We ran PBEsol on Sn₄CdZnO₆ [Pm, monoclinic] and found that its unit-cell volume is 209.3 Å³ and its number of formula units Z is 1.
When SrCd2Pt [Cmcm] is calculated with r2SCAN, the volume of the unit cell is 383.9 Å³, the number of formula units Z is 4 and the volume per atom is 23.99 Å³.
We ran PBEsol on AISe [R3̄m, rhombohedral] and found that its unit cell volume (hexagonal axes, Z = 3) is 260.2 Å³.
We ran PBEsol on LiCa [Pm3̄m, cubic] and found that its volume of the unit cell (2 atoms) is 61.07 Å³.
When La2Se3 [R-3c] is calculated with HSE06, the unit cell volume (hexagonal axes, Z = 6) is 1006 Å³.
We ran HSE06+D3 on TeAsI [P3m1, trigonal] and found that its unit cell volume (Z = 1) is 94.08 Å³.
We ran WC on Al₂GaInSb₄ [Cm, monoclinic] and found that its unit cell volume (16 atoms) is 490.7 Å³ and its volume per atom is 30.67 Å³.
We ran PBE on Ag2Se [I4132] and found that its conventional cell volume (Z = 12) is 4146 Å³.
When Hg₂Cd₄STe₅ [P3m1, trigonal] is calculated with PBEsol, the cell volume (12 atoms) is 391.8 Å³.
When Bi₄Au₄Ba [I4/m, tetragonal] is calculated with PBEsol, the volume of the unit cell is 489.4 Å³, the number of formula units Z is 2 and the volume per atom is 27.19 Å³.
We ran BEEF-vdW on HfWTe₂S₂ [Cm, monoclinic] and found that its unit cell volume (12 atoms) is 300.0 Å³ and its volume per atom is 25.00 Å³.
When Au₂Mg₂Ba [I4/mmm, tetragonal] is calculated with r2SCAN, the volume of the conventional unit cell is 252.6 Å³ and the number of formula units Z is 2.
When Ir2Pd3 [R-3m] is calculated with r2SCAN, the volume of the conventional unit cell (hexagonal axes) is 218.7 Å³ and the number of atoms in the cell is 15.
We ran EAM (force field) on W3CuAl2 [P2/m] and found that its unit-cell volume is 98.80 Å³ and its number of atoms in the cell is 6.
When RbO3I [R3m] is calculated with MACE-MPA-0 (machine-learned potential), the unit cell volume (hexagonal axes, 15 atoms) is 300.9 Å³.
When Ag2ZnSnTe4 [I-4] is calculated with r2SCAN, the conventional cell volume (16 atoms) is 514.7 Å³.
We ran r2SCAN on ZrHfPbCaO₆ [Cm, monoclinic] and found that its unit cell volume (20 atoms) is 270.1 Å³ and its volume per atom is 13.50 Å³.
When K4SeS [P4/mmm] is calculated with LDA, the unit cell volume is 197.6 Å³, the number of formula units Z is 1 and the volume per atom is 32.94 Å³.
We ran r2SCAN on rubidium hexafluoroiridate(V) [P1̄, triclinic] and found that its unit cell volume is 126.2 Å³, its number of formula units Z is 1 and its volume per atom is 15.78 Å³.
We ran r2SCAN on In₂GaAsBi₂ [Cm, monoclinic] and found that its cell volume V (Z = 2) is 318.0 Å³.
We ran r2SCAN on Bi₆BaK [Fm3̄m, cubic] and found that its cell volume (Z = 4) is 1061 Å³.
When 1T-silicon ditelluride is calculated with r2SCAN+D4, the cell volume V is 84.31 Å³ and the number of formula units Z is 1.
When copper(I) dicyanamide [Cmcm, orthorhombic] is calculated with PBEsol+D3, the volume of the unit cell (Z = 4) is 292.7 Å³.
We ran optB86b-vdW on B₃As₂N [P3m1, trigonal] and found that its volume of the conventional unit cell (Z = 1) is 68.01 Å³ and its volume per atom is 11.34 Å³.